Calculated properties

We ran vdW-DF-C09 on AlGa₂ScSb₄ (C2/m, No. 12) and found that its volume of the unit cell (16 atoms) is 391.7 Å³.
We ran GGA-PBEsol on η2-CuAl and found that its volume of the unit cell (Z = 10) is 272.1 Å³.
When Pd2AgSn (P4/mmm) is calculated with r2SCAN+SOC, the volume of the unit cell is 134.9 Å³, the number of atoms in the cell is 8 and the volume per atom is 16.87 Å³.
When WMg₄O₅ (R3̄m, No. 166) is calculated with r2SCAN+U, the volume of the unit cell (hexagonal axes, Z = 3) is 283.2 Å³.
We ran r²SCAN on AlLuY₂O₆ (R3̄, No. 148) and found that its volume of the unit cell (hexagonal axes, 30 atoms) is 362.5 Å³.
When Ga₂InMn₄Hf₂C₃ (Cmcm, No. 63) is calculated with r²SCAN, the volume of the unit cell (48 atoms) is 640.3 Å³ and the volume per atom is 13.34 Å³.
We ran r2SCAN+rVV10 on CsI₄ (I4/mmm, No. 139) and found that its volume of the unit cell is 1028 Å³ and its number of formula units Z is 4.
We ran GGA-PBEsol on Hf2ZrNi4P4 (I-42m) and found that its volume of the unit cell (Z = 2) is 318.8 Å³.
When GeSi₅ (Imm2, No. 44) is calculated with PET-OMat-S (machine-learned potential), the volume of the unit cell is 250.6 Å³ and the number of formula units Z is 2.
When WVTaN₃ (Amm2, No. 38) is calculated with PET-OMAD-S (machine-learned potential), the volume of the unit cell (Z = 2) is 117.0 Å³ and the volume per atom is 9.752 Å³.
We ran HSE06 on Al₂Mn₇ (P3̄m1, No. 164) (remark: doubtful) and found that its volume of the unit cell (9 atoms) is 149.4 Å³ and its volume per atom is 16.60 Å³.
We ran GGA-PBEsol on AlIr (P6₃/mmc, No. 194) and found that its volume of the unit cell is 61.99 Å³ and its number of formula units Z is 2.
When CrYO₄ (I4₁/amd, No. 141) is calculated with RPBE, the volume of the unit cell (Z = 4) is 332.6 Å³ and the volume per atom is 13.86 Å³.
We ran r²SCAN on VNi6Ge6 (P6/mmm) and found that its volume of the unit cell is 167.4 Å³ and its number of atoms in the cell is 13.
When Sr4Br7Cl (Pm) is calculated with GGA-PBEsol, the volume of the unit cell (12 atoms) is 400.8 Å³.
We ran GGA-PBEsol on NiCs₂TeO₆ (P3̄m1, No. 164) and found that its volume of the unit cell (Z = 1) is 180.7 Å³.
We ran r2SCAN+rVV10 on Au₃RhSb₂ (Pbam, No. 55) and found that its volume of the unit cell (12 atoms) is 245.4 Å³.
We ran GGA-PBEsol on TlHGeF6 (P1) (remark: doubtful) and found that its volume of the unit cell (9 atoms) is 141.4 Å³ and its volume per atom is 15.71 Å³.
We ran PBEsol, at 300 K with vibrations, on the crystal relaxed again in that on Nb2CAs MAX phase (P63/mmc) and found that its volume of the unit cell (Z = 2) is 113.0 Å³ and its volume per atom is 14.13 Å³.
We ran GGA-PBEsol on Sr6As3P (Cm) and found that its volume of the unit cell is 623.7 Å³ and its number of formula units Z is 2.
We ran MACE-MPA-0 (machine-learned potential) on SnAu₂Y₂ (Immm, No. 71) and found that its volume of the unit cell (10 atoms) is 242.3 Å³.
When Ga2Al2S2Te3Se (P1) is calculated with GGA-PBEsol, the volume of the unit cell (10 atoms) is 270.8 Å³.
When Ba2UMgS6 (Fm-3m) is calculated with GGA-PBEsol, the volume of the unit cell is 989.5 Å³, the number of atoms in the cell is 40 and the volume per atom is 24.74 Å³.
We ran GGA-PBEsol on ZnAu (I4₁/amd, No. 141) and found that its volume of the unit cell is 122.8 Å³ and its number of atoms in the cell is 8.
We ran LDA on Al₃GaAs₂Sb₂ (Cm, No. 8) and found that its volume of the unit cell (16 atoms) is 402.8 Å³.
We ran r²SCAN on CdAgRbS₂ (P2/c, No. 13) and found that its volume of the unit cell (10 atoms) is 270.5 Å³ and its volume per atom is 27.05 Å³.
When Be₃Ni (Pm3̄m, No. 221) is calculated with GGA-PBE, the volume of the unit cell is 34.04 Å³ and the number of formula units Z is 1.
We ran PET-OMat-S (machine-learned potential) on Ga₃Co (P4₂/mnm, No. 136) and found that its volume of the unit cell is 255.5 Å³ and its number of atoms in the cell is 16.
When Pt₄Ni₉SiTe₂₅ (P3, No. 143) is calculated with r²SCAN, the volume of the unit cell (39 atoms) is 938.3 Å³.
When Ni₄Si (I4/m, No. 87) is calculated with r²SCAN, the volume of the unit cell (10 atoms) is 104.2 Å³.
When Nb6MoRu (I4/mmm) is calculated with SevenNet-0 (machine-learned potential), the volume of the unit cell is 278.8 Å³ and the number of formula units Z is 2.
We ran GGA-PBEsol on Mg₂GeSiN₄ (Pc, No. 7) and found that its volume of the unit cell is 179.2 Å³ and its number of formula units Z is 2.